Simulation summary

Crystal  Space group  lab value  Functional  Remark  Formation enthalpy [eV/atom]
monoclinic BaZn₂  C2/m, monoclinic  -  DFT-r2SCAN  -  -0.2
rhombohedral Ta₆W  R-3, rhombohedral  -  DFT-r2SCAN  -  0.0
monoclinic ScTe₃  P2₁/m, monoclinic  -  r²SCAN+rVV10  -  -0.8
rhombohedral Na₂SrGeI₆  R3, rhombohedral  -  PET-OMat-S (machine-learned potential)  -  -1.2
(NH3)2·H2O  P21/c  -  r²SCAN+rVV10  -  -0.6
Dy11Ni4In9  Cmmm  -  DFT-r2SCAN  -  -0.6
monoclinic Tb₄Fe₃B₆  C2/m, monoclinic  -  DFT-r2SCAN  -  -0.4
monoclinic SnGe₁₂C₃  Pm, monoclinic  -  PET-OMat-S (machine-learned potential)  -  0.4
rhombohedral AgAsSe₂  R-3m, rhombohedral  AgAsSe2 (phase not stated): formation enthalpy -54.4 kJ/mol (298 K, EMF)  revTPSS  -  0.0
cubic CaCuBi  F-43m, cubic  -  optB88-vdW  doubtful: it includes the strain energy of another functional's geometry  -0.5
rhombohedral Cd₂AlIn₃Se₈  R-3m, rhombohedral  -  DFT-r2SCAN  -  -0.8
trigonal Rb₃Na₂CeF₉  P-3m1, trigonal  -  DFT-r2SCAN  -  -3.3